Task: estimate the r2SCAN meta-GGA result for Hg7Ag2P8Br6 (C2/m, No. 12).
Answer: E_above_hull 0.0 meV/atom, E_coh per atom 2.24 eV atom⁻¹, crystallographic density D_x 6.82 g/cm³ and spin-orbit-corrected formation energy per atom -0.331 eV atom⁻¹

Task: estimate the evGW0@r2SCAN result for Li2Mg2Ca3P4 (P-3m1, No. 164).
Answer: computed bandgap energy 2.53 eV

Q: What does DSH give for Sn4AsI5 (C2/m, No. 12)?
A: The computed minimum direct band gap is 0.687 eV.

Q: What does r2SCAN meta-GGA give for Rh2Zr (P63/mmc, No. 194)?
A: The G is 58.3 GPa, the Young's modulus (Y) is 160 GPa, the negative ratio of transverse to axial strain is 0.37, the crystallographic density D_x is 10.3 g/cm³, the K is 203 GPa and the universal elastic anisotropy (A_U) is 0.98.

Task: estimate the HSE06 hybrid DFT result for MoW13Ta14O76Te (R3, No. 146).
Answer: computed band-gap energy (incl. SOC) 2.08 eV

Task: estimate the r2SCAN+U result for VNiO3 (P-1, No. 2) (300 K).
Answer: phonon thermal conductivity along the a axis 13 W/(m K), b-axis lattice thermal conductivity 12 W/(m K) and lattice thermal conductivity along the c axis 12 W/(m K)

Task: estimate the DFT (PBEsol) result for TlMgCsF4 (I4mm, No. 107).
Answer: elastic constant C13 18.78 GPa, elastic constant C33 39.79 GPa, elastic constant C44 4.80 GPa and isotropic Poisson ratio (VRH) 0.334

Task: estimate the r2SCAN meta-GGA result for C14 Laves phase Mg2Dy (P63/mmc, No. 194).
Answer: electrical resistivity at 300 K 48.0 μΩ-cm

Q: What does DFT (PBEsol) give for MgSnPBi (I212121, No. 24)?
A: The mean atomic volume is 29.9 A^3/atom.

Task: estimate the HSE06 hybrid DFT result for S on C's site next to interstitial O in 4H-SiC (P63mc) (remark: S_C–O_i(+2) is lower with its parts further apart).
Answer: metastable (+1/+2) defect level above the top of the valence band 2.32 eV and metastable (+1/+2) defect level below the bottom of the conduction band 0.82 eV

Task: estimate the HSE06 hybrid DFT result for GaZnY (P63mc, No. 186) (under an applied pressure of 12 GPa).
Answer: softest optical mode frequency at q = 0 (negative if unstable) 137.8 cm⁻¹

Q: What does r2SCAN meta-GGA give for K2EuWO8P (Ibca, No. 73)?
A: The hole effective mass along the b axis is 5.5 m_0 and the hole effective mass along the a axis is 13 m_0.

Task: estimate the r2SCAN+rVV10 and r2SCAN result for CuC2NH2Br (P-1, No. 2).
Answer: electron Fröhlich parameter α_e 3.00, stabilisation energy of the electron polaron 58 meV and average LO phonon energy 19 meV

Q: What does HSE06 + spin-orbit coupling give for mobile electrons in AlCa2SbO6 (P21/c, No. 14)?
A: The Seebeck coefficient at 900 K and a carrier concentration of 1e+18 cm⁻³ is -545 uV/K, the Seebeck coefficient at 900 K and a carrier concentration of 1e+19 cm⁻³ is -348 uV/K and the Seebeck coefficient at 900 K and a carrier concentration of 1e+20 cm⁻³ is -165 uV/K.

Task: estimate the r2SCAN meta-GGA result for CdHg2La (Fm-3m, No. 225).
Answer: D(E_F) with spin-orbit interaction 0.45 per eV per atom

Q: What does r2SCAN+rVV10 give for a tetragonal MoO2(001)/cubic YN(100) stack?
A: The shortest nearest-neighbor distance across the interface is 1.93 Å and the dipole-induced potential shift at the interface is 1.28 eV.

Q: What does HSE06 hybrid DFT give for IrFe2Sr3O9 (P-3m1, No. 164)?
A: The computed bandgap energy is 1.64 eV.

Q: What does r2SCAN meta-GGA give for Sr3Ir4Zn4 (I-43m)?
A: The colour parameter L* is 84, the CIE a* is -1, the CIELAB b* is 12 and the C* (CIELAB color) is 12.

Task: estimate the r2SCAN meta-GGA result for Ru4Sr2Ge2AsP (Amm2, No. 38) ((100) biaxial strain, ε = -1%).
Answer: lattice constant a 5.986 Å, b-axis length 5.898 Å, lattice parameter c 10.52 Å, crystallographic density D_x 7.429 g/cm³, ⟨d_NN⟩ 2.531 Å and minimum first-shell coordination distance d_min of Ge 2.424 Å

Q: What does r2SCAN+rVV10 give for a (0001)-oriented 1T-PtTe2 surface (terminated by Te over Pt)?
A: The outward relaxation of surface Te atoms relative to the slab center is -0.02 Å.

Q: What does DFT (PBEsol) give for TiHfGe2O8 (Imm2, No. 44)?
A: The G_Hill is 104.2 GPa, the polycrystalline Young's modulus (Hill) is 271.2 GPa, the isotropic Poisson ratio (VRH) is 0.302, the longitudinal wave speed c_L in a polycrystal is 7.470 km/s, the v_t (polycrystal) is 3.982 km/s and the Debye temperature from elastic wave velocities is 604.4 K.

Q: What does r2SCAN with HSE06 band edges give for copper incorporated on the magnesium sublattice in MgCsH3 (R-3m, No. 166) (Wyckoff site 6c, atomic coordinates 0, 0, 0.38) (remark: further charges may be stable)?
A: The unpaired-spin count for q = +3 is 0.00, the unpaired-spin count for q = +2 is 1, the unpaired-spin count for q = +1 is 0.00, the unpaired-spin count for q = 0 is 1 and the unpaired-spin count for q = -1 is 0.00.

Q: What does DFT (PBEsol) give for K3CeSb2S8 (P21/c)?
A: The net spin moment is 0.07 μ_B/atom.

Task: estimate the HSE06 hybrid DFT result for NbTaAs2O10 (Amm2, No. 38) (remark: without LO-TO splitting).
Answer: highest optical phonon frequency at Γ 1035 cm⁻¹

Task: estimate the BEEF-vdW result for L12 Ga3Sc.
Answer: crystallographic density D_x 5.95 g/cm³ and N(E_F) 0.49 per eV per atom

Task: estimate the optB88-vdW result for neutral phosphorus on the arsenic site in Al6P2AsSb3 (P3m1, No. 156) (48-atom host supercell, chemical potentials taken from the elemental phases) (remark: doubtful: it includes the strain energy of another functional's geometry).
Answer: formation enthalpy -0.22 eV

Task: estimate the r2SCAN+rVV10 shifted to the HSE06 gap result for Rb2NaBAs2 (C2/m).
Answer: index of refraction along b at a wavelength of 589 nm 2.14, n (λ = 589 nm, E nearly ⊥ ab) 2.70 and RI at 589 nm (vibration direction 7° from a) 2.87

Q: What does r2SCAN meta-GGA give for B5C2 (Pnma, No. 62)?
A: The mean atomic volume is 7.2 A^3/atom.

Task: estimate the optB86b-vdW result for ordered Sn0.5Ge1.5Pb3 (I-4m2, No. 119) (remark: doubtful: it includes the strain energy of another functional's geometry).
Answer: formation energy per atom 0.30 eV atom⁻¹

Task: estimate the r2SCAN+rVV10 result for amorphous Hf51Ti49 oxide (remark: a learned potential made the glass).
Answer: mass density ρ_m 6.91 g/cm³

Q: What does r2SCAN meta-GGA give for Zn3Ni2La4 (P2/m, No. 10)?
A: The nickel electric field gradient (V_zz) is 6.22 ×10²¹ V/m², the asymmetry parameter of the electric field gradient at Ni is 0.58, the unsigned quadrupole coupling constant (QCC) of Ni is 24.3 MHz and the maximum nickel nuclear quadrupole resonance (NQR) frequency is 12.8 MHz.

Task: estimate the Boltzmann equation in r2SCAN result for Zn3BeS4 (P-43m) (temperature: 300).
Answer: average lattice thermal conductivity at 300 K from the Boltzmann transport equation with r2SCAN 18.13 W/(m K), minimum over directions of the r2SCAN lattice thermal conductivity (LTC) at 300 K 18.1 W/(m K), κ_L,max/κ_L,min at 300 K (r2SCAN, BTE) 1.00, average relative linewidth ⟨Γ/ω⟩ at 300 K from the r2SCAN phonon Boltzmann equation 0.80 % and wave-like tunneling fraction of the lattice thermal conductivity at 300 K from the Boltzmann transport equation with r2SCAN 1.00 %